Simulation summary

[mBJ] Co4P4Se3S in R3, +3% biaxial strain in the (11-20) plane: theoretical band gap = 1.05 eV
[HSE] C15H18N4O2 in P-1: theoretical band gap = 4.61 eV
[HSE] In2S3 in Pbcn: theoretical band gap = 1.39 eV; vs lab value: In2S3 (β, I41/amd): band gap = 2.0 eV (direct)
[HSE] AsBaCuOSr in Pm: theoretical band gap = 1.27 eV
[TASK] Ga3AlP2As2 in R3m: theoretical band gap = 2.12 eV
[r²SCAN] GeMoO4 in Cc: theoretical band gap = 0.00 eV
[HSE] As2InNaRb2 in Ibam: theoretical band gap = 1.35 eV
[DD-RSH-CAM with spin-orbit coupling] Al8As7Sb in F-43m: theoretical band gap = 1.64 eV
[r²SCAN] Al8La3Mg3 in Immm: theoretical band gap = 0.00 eV
[HSE] Ba2MnO6Te in Fm-3m: theoretical band gap = 2.32 eV
[r²SCAN+rVV10] PrRb3Se6Tb2 in C2/m (remark: 4f levels left out): theoretical band gap = 2.19 eV
[HSE] CdCs2HfS4 in Fddd: theoretical band gap = 3.99 eV